DFT results

- filled skutterudite Fe4P12Y: DFT (r2SCAN) volume of the unit cell 466.8 Å³, number of formula units Z 2
- tetragonal GePPd5 [P4/mmm]: r2SCAN+rVV10+SOC volume of the unit cell 103.0 Å³, number of formula units Z 1
- trigonal CSnTaZr [P-3m1]: DFT (r2SCAN) volume of the unit cell (8 atoms) 134.6 Å³
- tetragonal Cu2O2Sr [I4_1/amd]: PET-OMAD-S (machine-learned potential) volume of the unit cell 284.9 Å³, number of formula units Z 4, volume per atom 14.25 Å³
- monoclinic MoO4Zn2 [C2/c]: DFT (r2SCAN) volume of the unit cell 371.7 Å³, number of atoms in the cell 28
- rhombohedral MoNa2O6Sn [R-3]: DFT-PBEsol volume of the unit cell (hexagonal axes, 30 atoms) 351.4 Å³
- cubic ytterbium [Fm-3m]: optB88-vdW volume of the unit cell (4 atoms) 134.0 Å³
- orthorhombic BiO2TlXe [Cmcm]: r2SCAN+rVV10 volume of the unit cell 567.4 Å³, number of atoms in the cell 20